With r2SCAN meta-GGA, we obtain for SrCaIr2Si2 [P4mm] a mean Bader basin volume (Sr) of 22.6 Å³, a mean Bader basin volume (Ca) of 16.9 Å³, a mean Bader basin volume (Ir) of 22.4 Å³ and a mean Bader basin volume (Si) of 23.9 Å³.
With r²SCAN+rVV10, we obtain for RbMgAuS₂ [Cmme] a mean Bader basin volume (Rb) of 28.0 Å³, a mean Bader basin volume (Mg) of 6.0 Å³, a mean Bader basin volume (Au) of 26.4 Å³ and a mean Bader basin volume (S) of 32.4 Å³.
Calculations on Ta₂PdSe₄S₂ [C2/m] with r²SCAN+rVV10 yield a mean Bader basin volume (Pd) of 18.5 Å³, a mean Bader basin volume (Ta) of 12.5 Å³, a mean Bader basin volume (Se) of 25.7 Å³ and a mean Bader basin volume (S) of 23.9 Å³.
Calculations on CaMg₂WN₄ [Pmn2₁] with r2SCAN meta-GGA yield a mean Bader basin volume (Ca) of 12.9 Å³, a mean Bader basin volume (Mg) of 5.4 Å³, a mean Bader basin volume (W) of 12.2 Å³ and a mean Bader basin volume (N) of 19.1 Å³.
Calculations on Sc₃IrCu [Cmcm] with r2SCAN meta-GGA yield a mean Bader basin volume (Sc) of 13.4 Å³, a mean Bader basin volume (Ir) of 31.6 Å³ and a mean Bader basin volume (Cu) of 21.7 Å³.
With r2SCAN meta-GGA, we obtain for eta-Fe₅Si₃ a mean Bader basin volume (Fe) of 11.0 Å³ and a mean Bader basin volume (Si) of 12.0 Å³.
With r²SCAN+rVV10, we obtain for Zr₃NbTe₈ [R3̄m] a mean Bader basin volume (Zr) of 14.9 Å³, a mean Bader basin volume (Nb) of 16.0 Å³ and a mean Bader basin volume (Te) of 38.4 Å³.
With r2SCAN meta-GGA, we obtain for Pd₃Cu₂Zn [P3̄m1] a mean Bader basin volume (Pd) of 15.9 Å³, a mean Bader basin volume (Cu) of 11.0 Å³ and a mean Bader basin volume (Zn) of 10.7 Å³.
Calculations on Na3Mn2NpSe6 [C2/m] with r2SCAN meta-GGA yield a mean Bader basin volume (Na) of 9.6 Å³, a mean Bader basin volume (Mn) of 12.3 Å³, a mean Bader basin volume (Np) of 20.0 Å³ and a mean Bader basin volume (Se) of 34.5 Å³.
Calculations on C₁₁H₁₂N₂O₃S [P1̄] with r²SCAN+rVV10 yield a mean Bader basin volume (C) of 9.1 Å³, a mean Bader basin volume (H) of 5.1 Å³, a mean Bader basin volume (O) of 17.9 Å³, a mean Bader basin volume (N) of 13.2 Å³ and a mean Bader basin volume (S) of 29.3 Å³.
Calculations on Ba₂PtSn₃ [Pmm2] with r2SCAN meta-GGA yield a mean Bader basin volume (Ba) of 29.7 Å³, a mean Bader basin volume (Pt) of 33.9 Å³ and a mean Bader basin volume (Sn) of 35.2 Å³.
Calculations on Mg₄ZrPd₅ [P4/mmm] with r2SCAN meta-GGA yield a mean Bader basin volume (Mg) of 5.5 Å³, a mean Bader basin volume (Zr) of 14.5 Å³ and a mean Bader basin volume (Pd) of 25.1 Å³.
With r2SCAN meta-GGA, we obtain for Ba2Mg16Ag [R3m] a mean Bader basin volume (Ba) of 32.0 Å³, a mean Bader basin volume (Mg) of 24.4 Å³ and a mean Bader basin volume (Ag) of 40.0 Å³.
With r2SCAN meta-GGA, we obtain for BaPdF6 [R-3m] a mean Bader basin volume (Ba) of 22.9 Å³, a mean Bader basin volume (Pd) of 10.4 Å³ and a mean Bader basin volume (F) of 13.8 Å³.
With r²SCAN+U, we obtain for Na₂Mn₂PdO₆ [C2/m] a mean Bader basin volume (Na) of 8.1 Å³, a mean Bader basin volume (Mn) of 8.2 Å³, a mean Bader basin volume (Pd) of 11.2 Å³ and a mean Bader basin volume (O) of 14.2 Å³.
With r²SCAN+rVV10, we obtain for PbSe₆Br₂ [C2/m] a mean Bader basin volume (Pb) of 25.4 Å³, a mean Bader basin volume (Se) of 29.0 Å³ and a mean Bader basin volume (Br) of 37.6 Å³.
With r²SCAN+U, we obtain for CuNi₃O₄ [Cmmm] a mean Bader basin volume (Cu) of 8.6 Å³, a mean Bader basin volume (Ni) of 8.4 Å³ and a mean Bader basin volume (O) of 10.1 Å³.
With r2SCAN meta-GGA, we obtain for BaCr₂P₂ [I4/mmm] a mean Bader basin volume (Ba) of 26.0 Å³, a mean Bader basin volume (Cr) of 12.5 Å³ and a mean Bader basin volume (P) of 25.9 Å³.
With r²SCAN+U+rVV10, we obtain for Na₃Tl₃MnCl₈ [R3̄m] a mean Bader basin volume (Na) of 9.2 Å³, a mean Bader basin volume (Tl) of 31.1 Å³, a mean Bader basin volume (Mn) of 11.6 Å³ and a mean Bader basin volume (Cl) of 32.3 Å³.
Calculations on Sc₃Rh₂ [P4/mmm] with r2SCAN meta-GGA yield a mean Bader basin volume (Sc) of 14.0 Å³ and a mean Bader basin volume (Rh) of 24.5 Å³.
Calculations on NbRhPd₂ [I4/mmm] with r2SCAN meta-GGA yield a mean Bader basin volume (Nb) of 12.6 Å³, a mean Bader basin volume (Rh) of 16.1 Å³ and a mean Bader basin volume (Pd) of 15.7 Å³.
Calculations on C₁₈H₂₀ [P2₁/c] with r²SCAN+rVV10 yield a mean Bader basin volume (C) of 9.9 Å³ and a mean Bader basin volume (H) of 6.7 Å³.
Calculations on Ti4Mo2Ga3C3 [C2/c] with r2SCAN meta-GGA yield a mean Bader basin volume (Ti) of 9.5 Å³, a mean Bader basin volume (Mo) of 14.5 Å³, a mean Bader basin volume (Ga) of 19.6 Å³ and a mean Bader basin volume (C) of 11.3 Å³.
With r2SCAN meta-GGA, we obtain for Sr₂Gd₂Ge₂O [I4/mmm] a mean Bader basin volume (Sr) of 22.1 Å³, a mean Bader basin volume (Gd) of 18.1 Å³, a mean Bader basin volume (Ge) of 44.1 Å³ and a mean Bader basin volume (O) of 13.8 Å³.